First-principles data

According to DFT (PBE), LaAsSe in Pnma has a cell volume of 310.6 Å³ and a number of atoms in the cell of 12.
At the DFT (PBEsol) level, orthorhombic strontium indium arsenide Sr2InAs2 in Cmc21 shows a cell volume (Z = 4) of 595.6 Å³ and a volume per atom of 29.78 Å³.